Computed values

R-3m MgB9N(0001) on P-3m1 MgO2H2(0001) by r2SCAN+rVV10 → interface separation energy 0.53 J m⁻², shortest interatomic distance across the interface 2.09 angstrom, interface dipole 2.82 eV
tetragonal V2CuAu (P4mm, no. 99) by r2SCAN meta-GGA → Re εr at 633 nm wavelength 7.3, dielectric loss factor ε″ at 633 nm wavelength 35
orthorhombic YZrAu2 (Amm2, no. 38) by r2SCAN meta-GGA → Re εr at 633 nm wavelength -3.1, dielectric loss factor ε″ at 633 nm wavelength 17
rhombohedral BaSnF6(01-12) with a rhombohedral GaF3(10-14) overlayer by r2SCAN+rVV10 → interface separation energy 1.13 J m⁻², shortest interatomic distance across the interface 1.89 angstrom, interface dipole 2.13 eV
hexagonal Mn2Sn (P-62m, no. 189) by SCAN+rVV10 (remark: doubtful: it includes the strain energy of another functional's geometry) → E_form 0.12 eV/atom
tetragonal Hf2TaFe (P4/mmm, no. 123) by r2SCAN meta-GGA → mean atomic volume 17.8 A^3/atom
tetragonal Mg3AgAu4 (P4/mmm, no. 123) by r2SCAN meta-GGA → B0 100 GPa
orthorhombic MnCo3Zn (Cmcm, no. 63) by r2SCAN meta-GGA → site-resolved magnetic moment (Mn) 3.20 μB, site-resolved magnetic moment (Zn) -0.08 μB
rhombohedral PtAuBi6 (R-3, no. 148) by r2SCAN+rVV10 → 5d-projected electron count per Pt site in the occupied bands 9.0, centre of gravity of the occupied Pt 5d states with respect to the Fermi energy -3.55 eV, 5d-projected electron count per Au site in the occupied bands 9.6, centre of gravity of the occupied Au 5d states with respect to the Fermi energy -4.95 eV, 6s-projected electron count per Bi site in the occupied bands 1.9, centre of gravity of the occupied Bi 6s states with respect to the Fermi energy -10.91 eV
trigonal K2TeO3 (potassium tellurite) (P-3, no. 147), Nb_Te defect by r2SCAN with HSE06 band edges → zero-phonon energy for hole capture at a centre of charge 0 3.75 eV, relaxation energy for hole capture in charge state 0 2.79 eV, mean phonon energy ħω for hole capture at q = 0 26 meV, lower bound on the Huang–Rhys factor S for hole capture in charge state 0 108.3, emission peak energy for radiative hole capture in charge state 0 0.96 eV
tetragonal Sr2ZnSn2OS6 (P-42_1m, no. 113) by rVV10 → lattice parameter a 9.753 angstrom, c-axis lattice parameter 6.386 angstrom; vs experiment: a = 9.664, c = 6.33 Å (tetragonal)
monoclinic Tl3BiNp2S6 (C2/m, no. 12) by r2SCAN+rVV10 shifted to the HSE06 gap → calculated onset–gap separation (E_onset − E_gap) 0.45 eV, energy at which direct absorption first reaches 10 per micrometre 2.67 eV, optical absorption coefficient for vertical transitions at a wavelength of 589 nm 3.1 per μm, ideal solar cell efficiency η (thickness L = 0.5 μm, direct absorption) 18.9 %